TiZr3O8 (P2/m) by MACE-MPA-0 (machine-learned potential) -> volume of the conventional unit cell 151.8 Å³, number of atoms in the cell 12
NiAg (P-6m2) by PET-OMat-S (machine-learned potential) -> volume of the conventional unit cell (2 atoms) 28.52 Å³
La2MgAg4In (P4/mmm) by r2SCAN meta-GGA -> cell volume 188.1 Å³, number of atoms in the cell 8, volume per atom 23.51 Å³
tetragonal LiBGeO$_4$ (I-4) by DFT (PBEsol) -> cell volume V (Z = 2) 140.3 Å³
cubic ScPdAs (F-43m) by r2SCAN+rVV10 -> unit cell volume 224.2 Å³, number of formula units Z 4
SiC (P-6m2) by DFT (PBE) -> conventional cell volume (2 atoms) 18.39 Å³
trigonal SnSi$_3$ (P3m1) by PET-OMat-S (machine-learned potential) -> unit-cell volume 95.73 Å³, number of formula units Z 1
tetragonal SrAlN (P4/nmm) by DFT (PBEsol) -> volume of the conventional unit cell 109.4 Å³, number of formula units Z 2
trigonal Zr$_2$N$_2$Te (P-3m1) by HSE06 hybrid DFT -> cell volume V (Z = 1) 82.64 Å³, volume per atom 16.53 Å³
AuGaClBr3 (P1) by DFT (PBEsol) -> conventional cell volume 203.2 Å³, number of atoms in the cell 6
trigonal Ba$_3$Ru$_2$ZnO$_9$ (P-3m1) by SevenNet-0 (machine-learned potential) -> conventional cell volume (15 atoms) 205.6 Å³
triclinic Tl$_2$SiTe$_3$ (P-1) by r2SCAN+rVV10 -> unit cell volume (12 atoms) 406.4 Å³
LaAu (Pm-3m) by DFT (PBEsol) -> cell volume 51.28 Å³, number of atoms in the cell 2
tetragonal LaBiO$_2$I$_2$ (P4mm) by r2SCAN+D4 -> cell volume 154.9 Å³, number of formula units Z 1, volume per atom 25.81 Å³
orthorhombic antimony sulfide bromide (Pnma) by MS2 -> cell volume V (Z = 4) 338.4 Å³
orthorhombic MgZnO$_2$ (Pmn2$_1$) by DFT-LDA -> conventional cell volume 97.05 Å³, number of formula units Z 2
Zr2N2S (P-3m1) by PET-OMAD-S (machine-learned potential) -> unit cell volume (Z = 1) 71.01 Å³
trigonal YMnAsO$_6$ (P312) by r2SCAN meta-GGA -> cell volume 100.8 Å³, number of formula units Z 1
HfZr2TiN4 (P3m1) by PET-MAD-S 1.6 (machine-learned potential) -> conventional cell volume 90.31 Å³, number of formula units Z 1
monoclinic Si$_3$Ge$_2$C$_7$ (Cm) by r2SCAN meta-GGA -> unit cell volume (24 atoms) 271.8 Å³
rhombohedral Bi$_4$Sb$_3$Br$_{21}$ (R3) by r2SCAN+rVV10 -> cell volume V (hexagonal axes) 5636 Å³, number of formula units Z 6, volume per atom 33.55 Å³
orthorhombic Li$_2$GeSe$_2$Te (Imm2) by PET-OMAD-S (machine-learned potential) -> cell volume (Z = 2) 301.5 Å³
tetragonal ordered Zr$_{0.5}$Ti$_{0.5}$O$_2$ (I-4m2) by DFT (PBE) -> unit cell volume 157.4 Å³, number of atoms in the cell 12
trigonal CdHg$_3$S$_4$ (P3m1) by PET-MAD-S 1.6 (machine-learned potential) -> unit-cell volume 207.6 Å³, number of formula units Z 1